Computed values

crystal & symmetry & functional & result \\
\hline
B1 AgBr & - & DFT (LDA) & unit cell volume (8 atoms) 173.8 Å³ \\
As₂O₇Sc₂Sr & R32, rhombohedral & MACE-MPA-0 (machine-learned potential) & cell volume V (hexagonal axes, Z = 3) 683.6 Å³ \\
PbSi & Fm-3m & PET-OMAD-S (machine-learned potential) & cell volume V (8 atoms) 192.6 Å³ \\
FeRuTa₂ & P4/mmm, tetragonal & DFT (PBEsol) & volume of the conventional unit cell (4 atoms) 59.14 Å³; volume per atom 14.79 Å³ \\
As₄Ga₅P & R3m, rhombohedral & PET-MAD-S 1.6 (machine-learned potential) & unit cell volume (hexagonal axes) 668.4 Å³; number of atoms in the cell 30 \\
powellite (CaMoO₄) & - & r²SCAN+SOC & conventional cell volume 310.9 Å³; number of atoms in the cell 24 \\
Mo2SnS6 & P-3m1 & r²SCAN+rVV10 & cell volume 175.8 Å³; number of formula units Z 1 \\
MgMnO₄Zn & P4₁22, tetragonal & r²SCAN+U & unit cell volume 284.8 Å³; number of formula units Z 4; volume per atom 10.17 Å³ \\